Simulation summary

δ-GaSe (P63mc) was studied in r²SCAN+D4, where its magnetic moment per formula unit equals 0.00 μB.

Within PBE+U, CaCoSiO4 (Pnma) is found to have a magnetic moment per formula unit of 3.00 μB.

Within r2SCAN meta-GGA, FeCo5Pd (R3m) (remark: another spin order may be lower) is found to have a magnetic moment per formula unit of 12.12 μB.

Within r2SCAN meta-GGA, CaMg<sub>3</sub>O<sub>4</sub> (Cmmm) is found to have a magnetic moment per formula unit of 0.00 μB.

MoVSe<sub>4</sub> (P-6m2) was studied in rev-vdW-DF2, where its magnetic moment per formula unit equals 0.86 μB.

Within r2SCAN meta-GGA, Na<sub>2</sub>Au<sub>8</sub>InAl<sub>7</sub> (C2) is found to have a magnetic moment per formula unit of 0.00 μB.

C<sub>4</sub>H<sub>24</sub>Cl<sub>2</sub>N<sub>8</sub>NiO<sub>8</sub>Te<sub>4</sub> (P-1) was studied in HSE06 hybrid DFT (remark: another spin order may be lower), where its magnetic moment per formula unit equals 2.00 μB.

NaVF<sub>4</sub> (P2<sub>1</sub>/c) was studied in DFT (PBEsol) (remark: other calculations of this phase find no net moment), where its magnetic moment per formula unit equals 2.00 μB.

Mn<sub>2</sub>AlTi<sub>3</sub>O<sub>8</sub> (R-3m) was studied in r2SCAN meta-GGA, where its magnetic moment per formula unit equals 7.0 μB.

Within DFT (PBE), CuHgSI (Pna21) is found to have a magnetic moment per formula unit of 0.00 μB.

K<sub>3</sub>MgCuBiO<sub>6</sub> (C2) was studied in MS1 (remark: another spin order may be lower), where its magnetic moment per formula unit equals 1.00 μB.

3R delafossite YCuO<sub>2</sub> was studied in r²SCAN+rVV10, where its magnetic moment per formula unit equals 0.00 μB.

Within r2SCAN meta-GGA, Rh2VSn (I4/mmm) is found to have a magnetic moment per formula unit of 1.89 μB.

AuAl (P213) was studied in r2SCAN meta-GGA, where its magnetic moment per formula unit equals 0.00 μB.

MgZn<sub>2</sub>In<sub>4</sub>Al<sub>3</sub>SnSbN<sub>12</sub> (P1) was studied in r2SCAN meta-GGA, where its magnetic moment per formula unit equals 0.00 μB.

MgAl<sub>2</sub>O<sub>4</sub> (Pmma) was studied in r2SCAN meta-GGA, where its magnetic moment per formula unit equals 0.00 μB.

FeCo<sub>8</sub>Ni<sub>3</sub> (P-31m) was studied in HSE06 hybrid DFT (remark: another spin order may be lower), where its magnetic moment per formula unit equals 20.19 μB.

Within r²SCAN+rVV10, WMoO<sub>5</sub> (I-42d) is found to have a magnetic moment per formula unit of 0.00 μB.

BiGeNbO<sub>6</sub> (P312) was studied in r²SCAN+rVV10, where its magnetic moment per formula unit equals 0.00 μB.

Li<sub>2</sub>NdAgBi (P4/nmm) was studied in r2SCAN meta-GGA (remark: 4f moments left out), where its magnetic moment per formula unit equals 0.00 μB.

BaNiNp<sub>2</sub>S<sub>4</sub> (Cmcm) was studied in r2SCAN meta-GGA, where its magnetic moment per formula unit equals 8.0 μB.

Within r2SCAN meta-GGA, LiInF<sub>4</sub> (I4<sub>1</sub>/a) is found to have a magnetic moment per formula unit of 0.00 μB.

RbAg<sub>2</sub>Se<sub>2</sub> (I4/mmm) was studied in r2SCAN meta-GGA, where its magnetic moment per formula unit equals 0.00 μB.

FePtNi<sub>6</sub> (P4/mmm) was studied in WC, where its magnetic moment per formula unit equals 6.62 μB.

Ba2CaBeO4 (P21/c) was studied in r²SCAN+rVV10, where its magnetic moment per formula unit equals 0.00 μB.

Within r²SCAN+rVV10, NaSbI<sub>4</sub> (C2/m) is found to have a magnetic moment per formula unit of 0.00 μB.

Within DFT (PBEsol), CaSn<sub>3</sub> (Pm-3m) is found to have a magnetic moment per formula unit of 0.00 μB.

Nb<sub>2</sub>VCAs (Cmcm) was studied in r2SCAN meta-GGA, where its magnetic moment per formula unit equals 0.00 μB.

HfTa<sub>2</sub>VO<sub>8</sub> (C222) was studied in MS2 (remark: another spin order may be lower), where its magnetic moment per formula unit equals 2.71 μB.

Within r²SCAN+D4, PHClF (P-1) is found to have a magnetic moment per formula unit of 0.00 μB.

Within HSE06+D3, K2EuSiSe5 (P21/c) is found to have a magnetic moment per formula unit of 7.00 μB.

TlFeTiO<sub>4</sub> (Pnma) was studied in r2SCAN meta-GGA, where its magnetic moment per formula unit equals 0.00 μB.